DFT results

We ran optB88-vdW on SnSi2Ge3 (space group #44) (uniaxial strain ∥ [001]: +0.5%) (remark: doubtful: the gap is so narrow that the bands may be crossed or inverted) and found that its computed bandgap energy is 0.0 eV.
We ran DFT-r2SCAN on Ca2Rh6B3 (space group #187) and found that its net magnetization is 0.0 μB/atom.
When KAg2Bi (space group #65) is calculated with DFT-r2SCAN, the mean atomic volume is 34 Å3/atom.
When InRhO4H2 (space group #166) is calculated with DFT-r2SCAN, the density ρ is 5.95 g/cm3 and the E_coh per atom is 4.21 eV/atom.
When PbCl2 (space group Fm-3m) is calculated with DFT-r2SCAN, the computed bandgap energy is 3.8 eV. Measurements on PbCl2 (orthorhombic, Pnma) find a band gap of 4.86 eV (5 K, from n=1 and n=2 excitons, assumed hydrogenic, exciton series).
We ran DFT-PBEsol on In3BSb4 (space group #215) and found that its mean atomic volume is 30 Å3/atom.
We ran r2SCAN+D3 on (HF)3(NF3) (space group #146) and found that its mean atomic volume is 11 Å3/atom.
We ran DFT-r2SCAN on TaOsGe (space group #216) and found that its density ρ is 13.63 g/cm3, its E_coh per atom is 6.81 eV/atom and its N(E_F) is 1.247 per eV per atom.